DFT results

| compound | symmetry | method | result |
|---|---|---|---|
| LaLu3Cr6O24 | #2 | r²SCAN | conventional cell volume 947.2 Å³; number of atoms in the cell 68 |
| La4Ti3O12 | R-3 | PBEsol | conventional cell volume (hexagonal axes, Z = 3) 687.4 Å³ |
| BaEuCu2Se2F2 | P4mm | r²SCAN | conventional cell volume (8 atoms) 152.4 Å³ |
| CaCrO4 | #141 | PBEsol+U | conventional cell volume (Z = 4) 323.9 Å³ |
| Rb2(OH)Br | P21/m | r²SCAN+rVV10 | conventional cell volume (Z = 2) 254.6 Å³ |
| Fe6Co6Ni4H5 | #160 | r²SCAN | conventional cell volume (hexagonal axes) 562.6 Å³; number of atoms in the cell 63 |
| TaV3O8 | Pmmm | PBE | conventional cell volume (12 atoms) 127.9 Å³ |
| Mg2FeTiO6 | R3 | PBE | conventional cell volume (hexagonal axes) 303.6 Å³; number of atoms in the cell 30 |
| B2 RhGa | #221 | HSE06 | conventional cell volume 26.96 Å³; number of atoms in the cell 2 |
| CaMgAu2Zn | #22 | MACE-MPA-0 (machine-learned potential) | conventional cell volume (20 atoms) 429.0 Å³ |
| HoAu3 | #59 | r²SCAN | conventional cell volume 155.9 Å³; number of formula units Z 2 |
| Ti9In3H2 | R3m | r²SCAN | conventional cell volume (hexagonal axes) 651.0 Å³; number of atoms in the cell 42 |
| MgZnGe2As4 | #82 | LDA | conventional cell volume 375.2 Å³; number of formula units Z 2 |
| TaNbO5 | #26 | LDA | conventional cell volume (14 atoms) 233.4 Å³ |
| Mn2WSi | Fm-3m | r²SCAN | conventional cell volume 190.1 Å³; number of atoms in the cell 16; volume per atom 11.88 Å³ |
| NiAs-type AlP | - | LDA | conventional cell volume (4 atoms) 62.67 Å³; volume per atom 15.67 Å³ |
| TaW2Mo2C5 | #156 | r²SCAN | conventional cell volume (Z = 2) 211.6 Å³; volume per atom 10.58 Å³ |
| In3BP3As | #8 | MACE-MPA-0 (machine-learned potential) | conventional cell volume 368.7 Å³; number of atoms in the cell 16 |
| MgHgBr2 | #166 | r²SCAN+rVV10 | conventional cell volume (hexagonal axes) 346.6 Å³; number of formula units Z 3; volume per atom 28.88 Å³ |
| Li3Y2US6 | C2/m | r²SCAN | conventional cell volume (Z = 2) 501.4 Å³ |
| L10 VIr | #123 | PBEsol | conventional cell volume 26.89 Å³; number of atoms in the cell 2 |
| rock salt PbSe | - | r²SCAN+rVV10 | conventional cell volume 231.5 Å³; number of formula units Z 4 |
| SrCaHf2O6 | P4/mmm | PBEsol | conventional cell volume (10 atoms) 135.7 Å³ |
| ZrS2 | #186 | rev-vdW-DF2 | conventional cell volume 136.9 Å³; number of formula units Z 2 |